Q: What does DFT-HSE06 give for Ag2PbO2 (space group C2/c)?
A: The cell volume V (Z = 4) is 367.6 Å³.

Q: What does DFT-PBEsol give for Ba2O6TiZr (space group P4/mmm)?
A: The unit cell volume is 136.0 Å³, the number of formula units Z is 1 and the volume per atom is 13.60 Å³.

Task: estimate the MS-B86bl result for RaSrSTe (space group R3m).
Answer: conventional cell volume (hexagonal axes) 450.9 Å³, number of atoms in the cell 12 and volume per atom 37.58 Å³

Task: estimate the DFT-r2SCAN result for ScGa (space group Cmcm).
Answer: unit-cell volume 159.3 Å³, number of atoms in the cell 8 and volume per atom 19.91 Å³

Q: What does PET-MAD-S 1.6 (machine-learned potential) give for Ag3Ga (space group Pm-3m)?
A: The cell volume is 68.12 Å³ and the number of atoms in the cell is 4.

Q: What does DFT-HSE06 give for Li2Ba2ThS5 (space group C2/m)?
A: The conventional cell volume (Z = 2) is 500.5 Å³.

Task: estimate the DFT-PBEsol result for IrSbSe (space group Pca21).
Answer: unit cell volume (Z = 4) 236.8 Å³ and volume per atom 19.73 Å³

Q: What does DFT-r2SCAN give for AsLiZr (space group P4/nmm)?
A: The volume of the conventional unit cell is 101.9 Å³, the number of formula units Z is 2 and the volume per atom is 16.99 Å³.

Task: estimate the r2SCAN+U result for BaCoCuO5Y (space group P4/nmm).
Answer: cell volume V (Z = 2) 227.2 Å³ and volume per atom 12.62 Å³

Q: What does DFT-PBEsol give for SnO2 (space group P6222)?
A: The cell volume is 204.0 Å³ and the number of formula units Z is 3.

Task: estimate the DFT (LDA) result for AuMg5 (space group P-62m).
Answer: volume of the conventional unit cell (6 atoms) 113.3 Å³

Q: What does GFN1-xTB (tight binding) give for In2GaAlN4 (space group Pm)?
A: The volume of the conventional unit cell is 117.7 Å³ and the number of formula units Z is 1.

Task: estimate the SOGGA11 result for Ag8Al (space group I4/mmm).
Answer: conventional cell volume 327.3 Å³ and number of formula units Z 2

Q: What does CHGNet 0.3.0 (machine-learned potential) give for NV (space group Fm-3m)?
A: The unit cell volume (8 atoms) is 70.26 Å³ and the volume per atom is 8.782 Å³.

Task: estimate the DFT (LDA) result for Cd2La3YO8 (space group Amm2).
Answer: cell volume V 415.2 Å³, number of atoms in the cell 28 and volume per atom 14.83 Å³

Q: What does DFT-r2SCAN give for MgNdNi2 (space group Pmma)?
A: The cell volume (Z = 2) is 149.7 Å³.

Q: What does DFT-r2SCAN give for CuGeSr (space group P63/mmc)?
A: The cell volume is 140.3 Å³ and the number of formula units Z is 2.

Task: estimate the DFT-PBEsol result for Ir2Mo3NiSi3 (space group P3m1).
Answer: cell volume V (Z = 1) 141.4 Å³ and volume per atom 15.71 Å³

Q: What does DFT-r2SCAN give for Li5S2Se (space group C2/m)?
A: The unit cell volume (Z = 4) is 555.2 Å³.

Task: estimate the DFT-r2SCAN result for Al2CuLi4Zn (space group Cmmm).
Answer: conventional cell volume 235.4 Å³, number of formula units Z 2 and volume per atom 14.71 Å³

Task: estimate the DFT-r2SCAN result for B2CoNb (space group Pnma).
Answer: volume of the conventional unit cell (Z = 4) 153.4 Å³

Task: estimate the PET-OMat-S (machine-learned potential) result for Al2CuPt2Ti (space group P2/m).
Answer: unit-cell volume (Z = 2) 183.9 Å³

Task: estimate the DFT-HSE06 result for AsCs2Na8P3Rb2 (space group Fmm2).
Answer: cell volume 2015 Å³ and number of formula units Z 4

Q: What does DFT-PBEsol give for Ga6O12Sr4Te (space group I-43m)?
A: The conventional cell volume (Z = 2) is 882.1 Å³.